r2SCAN+U+rVV10 gives Co₅Te₄O₁₁Cl₄ (space group P1̄, No. 2) (remark: the magnetic order is undecided) a maximum local moment m_max of 2.59 Bohr magnetons, a volume magnetization μ0M of 0.09 T and an energy by which FM order is favored over the best competing order of -11 meV per magnetic atom.
r2SCAN predicts that AlZnTi (space group P6̄m2, No. 187) has an unscreened free-electron (Drude) plasma energy of 3.38 eV, a minimum unscreened ħω_p over polarizations of 2.12 eV, a lowest bulk plasmon energy of 15.95 eV, an absorptance averaged over the solar spectrum in the opaque limit of 49 %, a visible transmittance T_vis at a film thickness of 10 nm of 33 % and a hyperbolic bandwidth of 0.00 eV.